Simulation summary

| Crystal | Symmetry | Theory | Seebeck coefficient S of the undoped material at 600 K [μV/K] | Seebeck coefficient S of the undoped material at 900 K [μV/K] |
|---|---|---|---|---|
| LaAg2BiO2Se2 | P4mm | HSE06 + spin-orbit coupling | -477 | -341 |